Calculated properties

At the DFT-r2SCAN level, MgAlSi (P4/nmm, no. 129) shows an Al 3p PDOS at E_F (states/eV/Al atom) of 0.24 and a Si 3p PDOS at E_F (states/eV/Si atom) of 0.24.
At the DFT-r2SCAN level, Ca5Ag4Ge (P4/mmm) shows a Ca 3d PDOS at E_F (states/eV/Ca atom) of 0.61, an Ag 4d PDOS at E_F (states/eV/Ag atom) of 0.027, a Ge 4s PDOS at E_F (states/eV/Ge atom) of 0.033 and a Ge 4p PDOS at E_F (states/eV/Ge atom) of 0.46.
According to DFT-r2SCAN, FeCoAs4 (P2/m) has a Fe 3d PDOS at E_F (states/eV/Fe atom) of 0.26, a Co 3d PDOS at E_F (states/eV/Co atom) of 0.14, an As 4s PDOS at E_F (states/eV/As atom) of 0.007 and an As 4p PDOS at E_F (states/eV/As atom) of 0.067.
At the r2SCAN+rVV10 level, Ca11Bi10 (I4/mmm, no. 139) shows a Ca 3d PDOS at E_F (states/eV/Ca atom) of 0.12, a Bi 6s PDOS at E_F (states/eV/Bi atom) of 0.023 and a Bi 6p PDOS at E_F (states/eV/Bi atom) of 0.35.
According to DFT-r2SCAN, TiGeSe (P4/nmm, no. 129) has a Ti 3d PDOS at E_F (states/eV/Ti atom) of 0.57, a Ge 4s PDOS at E_F (states/eV/Ge atom) of 0.011, a Ge 4p PDOS at E_F (states/eV/Ge atom) of 0.059 and a Se 4p PDOS at E_F (states/eV/Se atom) of 0.041.
According to r2SCAN+U+rVV10, BaAgMnCl6 (P-31c, no. 163) has an Ag 4d PDOS at E_F (states/eV/Ag atom) of 0.37, a Ba 5d PDOS at E_F (states/eV/Ba atom) of 0.015, a Mn 3d PDOS at E_F (states/eV/Mn atom) of 0.35 and a Cl 3p PDOS at E_F (states/eV/Cl atom) of 0.19.
At the DFT-r2SCAN level, Ti6Rh5Au (Immm, no. 71) shows a Ti 3d PDOS at E_F (states/eV/Ti atom) of 1.23, a Rh 4d PDOS at E_F (states/eV/Rh atom) of 0.40 and an Au 5d PDOS at E_F (states/eV/Au atom) of 0.13.
According to DFT-r2SCAN, CaPtAgAl5 (Imm2, no. 44) has a Ca 3d PDOS at E_F (states/eV/Ca atom) of 0.21, a Pt 5d PDOS at E_F (states/eV/Pt atom) of 0.15, an Ag 4d PDOS at E_F (states/eV/Ag atom) of 0.048 and an Al 3p PDOS at E_F (states/eV/Al atom) of 0.24.
At the DFT-r2SCAN level, Y4SbAsS2 (P2/m, no. 10) shows an Y 4d PDOS at E_F (states/eV/Y atom) of 0.55, a Sb 5s PDOS at E_F (states/eV/Sb atom) of 0.002, a Sb 5p PDOS at E_F (states/eV/Sb atom) of 0.12, an As 4s PDOS at E_F (states/eV/As atom) of 0.004, an As 4p PDOS at E_F (states/eV/As atom) of 0.088 and a S 3p PDOS at E_F (states/eV/S atom) of 0.058.
According to DFT-r2SCAN, UMnB4 (Pbam, no. 55) has a U 6d PDOS at E_F (states/eV/U atom) of 0.12, a U 5f PDOS at E_F (states/eV/U atom) of 1.22, a Mn 3d PDOS at E_F (states/eV/Mn atom) of 0.38 and a B 2p PDOS at E_F (states/eV/B atom) of 0.045.
At the DFT-r2SCAN level, Sc5Ni2RhIn2 (P4/mbm, no. 127) shows a Sc 3d PDOS at E_F (states/eV/Sc atom) of 0.71, a Ni 3d PDOS at E_F (states/eV/Ni atom) of 0.21, a Rh 4d PDOS at E_F (states/eV/Rh atom) of 0.50, an In 5s PDOS at E_F (states/eV/In atom) of 0.046 and an In 5p PDOS at E_F (states/eV/In atom) of 0.28.
At the DFT-r2SCAN level, Mg2Pd4Zn3 (C2/m, no. 12) shows a Pd 4d PDOS at E_F (states/eV/Pd atom) of 0.14 and a Zn 3d PDOS at E_F (states/eV/Zn atom) of 0.006.